Computed values

| compound | symmetry | functional | unit cell volume (hexagonal axes) [Å³] | number of atoms in the cell |
|---|---|---|---|---|
| ordered NaCdP₀.₅Sb₀.₅ | R3m | PET-OMat-S (machine-learned potential) | 461.9 | 18 |